DFT results

Formula, Space group, Theory, Remark, Result
NaMgAs, "P6_3mc, No. 186", r²SCAN+rVV10, -, net magnetic moment 0.00 μB per formula unit
PtZn4Tl6S4, P3m1, r2SCAN, -, magnetic moment 0.00 μB per formula unit
Co2AlSn, "Fm-3m, No. 225", r2SCAN, -, total magnetic moment 1.4 μB per formula unit
Ba2AlGe2, "C2/m, No. 12", r2SCAN, the magnetic order is undecided, magnetic moment per formula unit 0.3 μB
15R-zinc sulfide, "R3m, No. 160", r²SCANh, -, net moment per formula unit 0.00 μB
YTi2Ga2, I4/mmm, HSE06, other calculations of this phase find no net moment, M_tot per f.u. 2.49 μ_B
Nb2Be17, "R-3m, No. 166", r2SCAN, -, net moment per formula unit 0.00 μB
LaZnGeH, "P3m1, No. 156", r2SCAN, -, magnetic moment 0.00 μB per formula unit